Calculated properties

We ran DFT-PBEsol on CaNiSi2 (C2/m) and found that its density of states within about 0.4 eV of the Fermi level is 0.342 states/eV per atom and its highest zone-centre vibration of the computed cell is 373.9 cm⁻¹.
When Li7NbO6 (R3) is calculated with DFT-r2SCAN, the electronic permittivity is 3.39, the ionic permittivity is 10.2, the refractive index is 1.84, the birefringence is 0.047, the reflectance below the gap is 0.088 and the electronic polarisability is 13.6 Å³ per formula unit.
We ran DFT-r2SCAN on Ca3AgAu2 (P4/mmm) and found that its permittivity at 633 nm (ε1) is -4.1 and its permittivity at 633 nm (ε2) is 6.7.
We ran r2SCAN+rVV10 on Ag6TaVSe8 (P-4m2) and found that its field gradient Vzz (Ta) is -0.45 ×10²¹ V/m², its field gradient's asymmetry (Ta) is 0.00, its quadrupole coupling size (Ta) is 34.3 MHz, its highest NQR line (Ta) is 7.35 MHz, its field gradient Vzz (V) is 0.115 ×10²¹ V/m² and its field gradient's asymmetry (V) is 0.00.
We ran SevenNet-l3i5 (machine-learned potential) on K3H2F (Immm) (at 4.5 GPa) and found that its volume is 18.6 Å³/atom.
We ran r2SCAN+D3(BJ) on Mg2SnSiN4 (I-42m) (under uniaxial strain of -3% in the [100] direction) and found that its lowest optical phonon at the zone centre (negative if imaginary) is 206.1 cm⁻¹, its mean electronic relative permittivity is 4.891 and its long-wavelength refractive index (mean over directions) is 2.212.
When La4IrTe2Se (P2/m) is calculated with r2SCAN+rVV10, the volume is 30.9 Å³/atom.
When NiCu5Zn4 (P4/mmm) is calculated with DFT-r2SCAN, the mean Bader basin volume (Ni) is 11.6 Å³, the mean Bader basin volume (Cu) is 12.3 Å³ and the mean Bader basin volume (Zn) is 12.0 Å³.
We ran Boltzmann equation in r2SCAN+rVV10 on Al2SiTe (I-42d) (temperature: 300) and found that its mean lattice thermal conductivity in r2SCAN with dispersion forces at 300 K is 16.1 W/(m K), its lattice thermal conductivity in its worst direction at 300 K by the Boltzmann equation in r2SCAN is 14.94 W/(m K), its ratio of the best direction's lattice thermal conductivity to the worst's at 300 K by the Boltzmann equation in r2SCAN is 1.11, its mean width of the phonons, as a share of their frequency, at 300 K by the Boltzmann equation in r2SCAN is 0.68 % and its share of the lattice thermal conductivity that is tunnelling between modes at 300 K by the Boltzmann equation in r2SCAN is 0.68 %.
We ran DFT-r2SCAN on La3Rh2Ir (C2/m) and found that its colour CIELAB (L*) is 74, its colour CIELAB (a*) is -2, its colour CIELAB (b*) is -3 and its colour CIELAB (C*) is 4.
When Mg replacing Ga paired with B replacing Ga in wurtzite GaN is calculated with DFT-HSE06, the binding energy (positive if they attract) (Fermi level at the valence band's top) is 0.52 eV, the binding energy (positive if they attract) (Fermi level at mid-gap) is 0.11 eV, the binding energy (positive if they attract) (Fermi level at the conduction band's bottom) is 0.11 eV and the binding energy (positive if they attract) (between neutral defects) is 0.57 eV.
When LaCoH5 (Immm) (pressurized to 6 GPa) is calculated with DFT-PBEsol, the density of states within about 0.2 eV of the Fermi level is 0.110 states/eV per atom.